{"formula": "SnY6Te2Se3", "sg": "C2/m", "xc": "r2SCAN+rVV10", "cell volume (Z = 2) [Å³]": 634.8}